Computed values

r2SCAN+rVV10 run on melt-quenched amorphous As–Se (32 at.% As and 68 at.% Se) (remark: a learned potential made the glass; its conductivities tend to be high) finished: Cahill-Pohl minimum thermal conductivity at 300 K = 0.25 W/m-K, high-T Cahill-Watson-Pohl minimum thermal conductivity = 0.25 W/m-K, speed of sound (longitudinal) = 2.11 km/s, transverse sound velocity = 1.10 km/s
r2SCAN+rVV10 run on amorphous Zn50Ge30In20 oxide (remark: a learned potential made the glass) finished: Cahill-Pohl minimum thermal conductivity at 300 K = 0.89 W/m-K, high-T Cahill-Watson-Pohl minimum thermal conductivity = 0.98 W/m-K, speed of sound (longitudinal) = 4.84 km/s, transverse sound velocity = 2.44 km/s
r2SCAN+rVV10 run on melt-quenched amorphous SiLaTiOx (Si:La:Ti = 56:36:8) (remark: a learned potential made the glass) finished: Cahill-Pohl minimum thermal conductivity at 300 K = 0.86 W/m-K, high-T Cahill-Watson-Pohl minimum thermal conductivity = 0.95 W/m-K, speed of sound (longitudinal) = 4.86 km/s, transverse sound velocity = 2.57 km/s
r2SCAN+rVV10 run on melt-quenched amorphous Al-Si-Hf-O-N (cation ratio Al:Si:Hf = 82:12:6, N/(N+O) = 0.5) (remark: a learned potential made the glass) finished: Cahill-Pohl minimum thermal conductivity at 300 K = 1.4 W/m-K, high-T Cahill-Watson-Pohl minimum thermal conductivity = 1.9 W/m-K, speed of sound (longitudinal) = 8.20 km/s, transverse sound velocity = 4.60 km/s
r2SCAN+rVV10 run on amorphous Al88Si12 oxynitride with 50% N (remark: a learned potential made the glass) finished: Cahill-Pohl minimum thermal conductivity at 300 K = 1.5 W/m-K, high-T Cahill-Watson-Pohl minimum thermal conductivity = 2.2 W/m-K, speed of sound (longitudinal) = 8.98 km/s, transverse sound velocity = 5.13 km/s
r2SCAN+rVV10 run on melt-quenched amorphous Si-Ba-O-N (cation ratio Si:Ba = 72:28, N/(N+O) = 0.4) (remark: a learned potential made the glass) finished: Cahill-Pohl minimum thermal conductivity at 300 K = 0.94 W/m-K, high-T Cahill-Watson-Pohl minimum thermal conductivity = 1.1 W/m-K, speed of sound (longitudinal) = 5.43 km/s, transverse sound velocity = 2.99 km/s
r2SCAN+rVV10 run on melt-quenched amorphous Ge–Te–Se–S (40 at.% Ge, 21 at.% Te, 18 at.% Se and 21 at.% S) (remark: a learned potential made the glass; its conductivities tend to be high) finished: Cahill-Pohl minimum thermal conductivity at 300 K = 0.33 W/m-K, high-T Cahill-Watson-Pohl minimum thermal conductivity = 0.34 W/m-K, speed of sound (longitudinal) = 2.69 km/s, transverse sound velocity = 1.48 km/s
r2SCAN+rVV10 run on melt-quenched amorphous LaTiZrTaOx (La:Ti:Zr:Ta = 60:25:10:5) (remark: a learned potential made the glass) finished: Cahill-Pohl minimum thermal conductivity at 300 K = 0.80 W/m-K, high-T Cahill-Watson-Pohl minimum thermal conductivity = 0.87 W/m-K, speed of sound (longitudinal) = 4.74 km/s, transverse sound velocity = 2.36 km/s
r2SCAN+rVV10 run on amorphous Sn77Zr23 oxide (remark: a learned potential made the glass) finished: Cahill-Pohl minimum thermal conductivity at 300 K = 0.98 W/m-K, high-T Cahill-Watson-Pohl minimum thermal conductivity = 1.1 W/m-K, speed of sound (longitudinal) = 5.42 km/s, transverse sound velocity = 2.77 km/s
r2SCAN+rVV10 run on amorphous Zn66W18Mg9Ga7 oxide (remark: a learned potential made the glass) finished: Cahill-Pohl minimum thermal conductivity at 300 K = 0.83 W/m-K, high-T Cahill-Watson-Pohl minimum thermal conductivity = 0.90 W/m-K, speed of sound (longitudinal) = 4.32 km/s, transverse sound velocity = 2.23 km/s
r2SCAN+rVV10 run on melt-quenched amorphous Al-Si-O-N (cation ratio Al:Si = 56:44, N/(N+O) = 0.29) (remark: a learned potential made the glass) finished: Cahill-Pohl minimum thermal conductivity at 300 K = 1.4 W/m-K, high-T Cahill-Watson-Pohl minimum thermal conductivity = 1.9 W/m-K, speed of sound (longitudinal) = 8.14 km/s, transverse sound velocity = 4.61 km/s
r2SCAN+rVV10 run on melt-quenched amorphous AlSiCaOx (Al:Si:Ca = 56:23:21) (remark: a learned potential made the glass) finished: Cahill-Pohl minimum thermal conductivity at 300 K = 1.2 W/m-K, high-T Cahill-Watson-Pohl minimum thermal conductivity = 1.4 W/m-K, speed of sound (longitudinal) = 6.54 km/s, transverse sound velocity = 3.63 km/s
r2SCAN+rVV10 run on amorphous Ba40Hf30Zr30 oxide (remark: a learned potential made the glass) finished: Cahill-Pohl minimum thermal conductivity at 300 K = 0.69 W/m-K, high-T Cahill-Watson-Pohl minimum thermal conductivity = 0.74 W/m-K, speed of sound (longitudinal) = 4.23 km/s, transverse sound velocity = 2.18 km/s
r2SCAN+rVV10 run on melt-quenched amorphous As–Te–Se (40 at.% As, 42 at.% Te and 18 at.% Se) (remark: a learned potential made the glass; its conductivities tend to be high) finished: Cahill-Pohl minimum thermal conductivity at 300 K = 0.24 W/m-K, high-T Cahill-Watson-Pohl minimum thermal conductivity = 0.25 W/m-K, speed of sound (longitudinal) = 2.16 km/s, transverse sound velocity = 1.15 km/s
r2SCAN+rVV10 run on melt-quenched amorphous HfTaYOx (Hf:Ta:Y = 55:34:11) (remark: a learned potential made the glass) finished: Cahill-Pohl minimum thermal conductivity at 300 K = 0.90 W/m-K, high-T Cahill-Watson-Pohl minimum thermal conductivity = 0.99 W/m-K, speed of sound (longitudinal) = 4.72 km/s, transverse sound velocity = 2.48 km/s
r2SCAN+rVV10 run on melt-quenched amorphous SnGaOx (Sn:Ga = 66:34) (remark: a learned potential made the glass) finished: Cahill-Pohl minimum thermal conductivity at 300 K = 0.99 W/m-K, high-T Cahill-Watson-Pohl minimum thermal conductivity = 1.1 W/m-K, speed of sound (longitudinal) = 5.30 km/s, transverse sound velocity = 2.77 km/s
r2SCAN+rVV10 run on melt-quenched amorphous Sn-Zn-O (cation ratio Sn:Zn = 76:24) (remark: a learned potential made the glass) finished: Cahill-Pohl minimum thermal conductivity at 300 K = 0.96 W/m-K, high-T Cahill-Watson-Pohl minimum thermal conductivity = 1.1 W/m-K, speed of sound (longitudinal) = 5.17 km/s, transverse sound velocity = 2.66 km/s
r2SCAN+rVV10 run on melt-quenched amorphous Sb–Te–Se (36 at.% Sb, 31 at.% Te and 33 at.% Se) (remark: a learned potential made the glass; its conductivities tend to be high) finished: Cahill-Pohl minimum thermal conductivity at 300 K = 0.25 W/m-K, high-T Cahill-Watson-Pohl minimum thermal conductivity = 0.25 W/m-K, speed of sound (longitudinal) = 2.24 km/s, transverse sound velocity = 1.20 km/s
r2SCAN+rVV10 run on melt-quenched amorphous Ge–Te–Se (13 at.% Ge, 32 at.% Te and 55 at.% Se) (remark: a learned potential made the glass; its conductivities tend to be high) finished: Cahill-Pohl minimum thermal conductivity at 300 K = 0.23 W/m-K, high-T Cahill-Watson-Pohl minimum thermal conductivity = 0.24 W/m-K, speed of sound (longitudinal) = 2.08 km/s, transverse sound velocity = 1.11 km/s
r2SCAN+rVV10 run on melt-quenched amorphous Ge–Si–S (17 at.% Ge, 33 at.% Si and 50 at.% S) (remark: a learned potential made the glass; its conductivities tend to be high) finished: Cahill-Pohl minimum thermal conductivity at 300 K = 0.47 W/m-K, high-T Cahill-Watson-Pohl minimum thermal conductivity = 0.49 W/m-K, speed of sound (longitudinal) = 3.54 km/s, transverse sound velocity = 2.07 km/s
r2SCAN+rVV10 run on melt-quenched amorphous Ge–Te–Se (34 at.% Ge, 15 at.% Te and 51 at.% Se) (remark: a learned potential made the glass; its conductivities tend to be high) finished: Cahill-Pohl minimum thermal conductivity at 300 K = 0.27 W/m-K, high-T Cahill-Watson-Pohl minimum thermal conductivity = 0.28 W/m-K, speed of sound (longitudinal) = 2.33 km/s, transverse sound velocity = 1.27 km/s
r2SCAN+rVV10 run on melt-quenched amorphous Sn–Ge–Te–Se (6 at.% Sn, 21 at.% Ge, 38 at.% Te and 35 at.% Se) (remark: a learned potential made the glass; its conductivities tend to be high) finished: Cahill-Pohl minimum thermal conductivity at 300 K = 0.24 W/m-K, high-T Cahill-Watson-Pohl minimum thermal conductivity = 0.25 W/m-K, speed of sound (longitudinal) = 2.19 km/s, transverse sound velocity = 1.18 km/s
r2SCAN+rVV10 run on amorphous As39Ge26S35 (remark: a learned potential made the glass; its conductivities tend to be high) finished: Cahill-Pohl minimum thermal conductivity at 300 K = 0.41 W/m-K, high-T Cahill-Watson-Pohl minimum thermal conductivity = 0.42 W/m-K, speed of sound (longitudinal) = 3.08 km/s, transverse sound velocity = 1.74 km/s
r2SCAN+rVV10 run on amorphous Zr70La16Si14 oxide (remark: a learned potential made the glass) finished: Cahill-Pohl minimum thermal conductivity at 300 K = 0.99 W/m-K, high-T Cahill-Watson-Pohl minimum thermal conductivity = 1.1 W/m-K, speed of sound (longitudinal) = 5.54 km/s, transverse sound velocity = 2.90 km/s
r2SCAN+rVV10 run on melt-quenched amorphous Ge–Sb–Te–Se (44 at.% Ge, 20 at.% Sb, 30 at.% Te and 6 at.% Se) (remark: a learned potential made the glass; its conductivities tend to be high) finished: Cahill-Pohl minimum thermal conductivity at 300 K = 0.33 W/m-K, high-T Cahill-Watson-Pohl minimum thermal conductivity = 0.33 W/m-K, speed of sound (longitudinal) = 2.75 km/s, transverse sound velocity = 1.51 km/s
r2SCAN+rVV10 run on melt-quenched amorphous ZnSiWSnOx (Zn:Si:W:Sn = 35:30:20:15) (remark: a learned potential made the glass) finished: Cahill-Pohl minimum thermal conductivity at 300 K = 0.77 W/m-K, high-T Cahill-Watson-Pohl minimum thermal conductivity = 0.83 W/m-K, speed of sound (longitudinal) = 4.10 km/s, transverse sound velocity = 2.28 km/s
r2SCAN+rVV10 run on amorphous Sn56Zn38Zr6 oxide (remark: a learned potential made the glass) finished: Cahill-Pohl minimum thermal conductivity at 300 K = 0.99 W/m-K, high-T Cahill-Watson-Pohl minimum thermal conductivity = 1.1 W/m-K, speed of sound (longitudinal) = 5.39 km/s, transverse sound velocity = 2.75 km/s
r2SCAN+rVV10 run on melt-quenched amorphous Sb–Te–Se (39 at.% Sb, 21 at.% Te and 40 at.% Se) (remark: a learned potential made the glass; its conductivities tend to be high) finished: Cahill-Pohl minimum thermal conductivity at 300 K = 0.25 W/m-K, high-T Cahill-Watson-Pohl minimum thermal conductivity = 0.25 W/m-K, speed of sound (longitudinal) = 2.24 km/s, transverse sound velocity = 1.19 km/s
r2SCAN+rVV10 run on melt-quenched amorphous Al-Hf-O-N (cation ratio Al:Hf = 50:50, N/(N+O) = 0.18) (remark: a learned potential made the glass) finished: Cahill-Pohl minimum thermal conductivity at 300 K = 1.1 W/m-K, high-T Cahill-Watson-Pohl minimum thermal conductivity = 1.2 W/m-K, speed of sound (longitudinal) = 5.54 km/s, transverse sound velocity = 2.99 km/s
r2SCAN+rVV10 run on amorphous Ge20P10Se70 (remark: a learned potential made the glass; its conductivities tend to be high) finished: Cahill-Pohl minimum thermal conductivity at 300 K = 0.26 W/m-K, high-T Cahill-Watson-Pohl minimum thermal conductivity = 0.26 W/m-K, speed of sound (longitudinal) = 2.19 km/s, transverse sound velocity = 1.20 km/s
r2SCAN+rVV10 run on melt-quenched amorphous Si-Mg-O-N (cation ratio Si:Mg = 68:32, N/(N+O) = 0.4) (remark: a learned potential made the glass) finished: Cahill-Pohl minimum thermal conductivity at 300 K = 1.4 W/m-K, high-T Cahill-Watson-Pohl minimum thermal conductivity = 1.8 W/m-K, speed of sound (longitudinal) = 7.82 km/s, transverse sound velocity = 4.46 km/s
r2SCAN+rVV10 run on melt-quenched amorphous TiZrPbOx (Ti:Zr:Pb = 57:23:20) (remark: a learned potential made the glass) finished: Cahill-Pohl minimum thermal conductivity at 300 K = 0.91 W/m-K, high-T Cahill-Watson-Pohl minimum thermal conductivity = 1.0 W/m-K, speed of sound (longitudinal) = 4.94 km/s, transverse sound velocity = 2.57 km/s